Calculated properties

monoclinic HfO2 (P21/c), La on Hf's site by DFT-HSE06 (remark: the host may rearrange around La_Hf(+1)) => transition level above valence band (+1/0) 0.35 eV, transition level below conduction band (+1/0) 5.34 eV
Cu2CdSiS2Se2 (Fmm2), at 2 GPa by DFT-r2SCAN => lowest optical phonon at the zone centre (negative if imaginary) 47.37 cm⁻¹
Ho6NpO12 (#148) by DFT-r2SCAN => net moment without 4f moments 1 μB per formula unit, magnetisation without 4f moments 0.045 T
K2Pd3Te4 (#129) by DFT-HSE06 => formation energy -0.68 eV/atom
SrAgCrSe3 (#11) by DFT-r2SCAN => gap slope with pressure 35.8 meV/GPa, theoretical gap slope with log volume -1.89 eV, theoretical least direct gap slope with log volume -1.14 eV, log moment slope with log volume 0.35, hydrostatic bulk modulus 52.8 GPa
PdAu2Ge4 (P2/m) by DFT-r2SCAN => unscreened plasma energy of free electrons 5.18 eV, least unscreened plasma energy over polarisations 4.13 eV, lowest plasmon 14.38 eV, plasmonic quality −ε1/ε2 at 633 nm 0.37, sunlight absorbed by an opaque piece 33 %, daylight through a 10 nm film 19 %
MgZn2-type CaAl2 by DFT-r2SCAN => width of hyperbolic range 0.00 eV, mean interband ε2 from 800 to 2500 nm 44
3C-SiC (#216), B–N defect pair (B_C–N_C) by DFT-HSE06 => transition level above valence band (+1/0) 0.29 eV, transition level below conduction band (+1/0) 1.94 eV
Yb2Mn2O7 (Fd-3m) by r²SCAN+U => electrons per atom (filled shells, O 2p) 4.9, band centre from the valence band top (filled shells, O 2p) -2.90 eV
Na3Cr2P3S12 (P21/c) by DFT-r2SCAN => magnetic moment 0.00 μB/atom
TiSn2NbSe8 (#156), -3% (0001) biaxial strain by optB88-vdW => density of states within about 0.4 eV of the Fermi level 0.310 states/eV per atom
CaLaAl2 (#38) by DFT-r2SCAN => mean Bader charge (Ca) 1.34 e, mean Bader charge (La) 1.20 e, mean Bader charge (Al) -1.27 e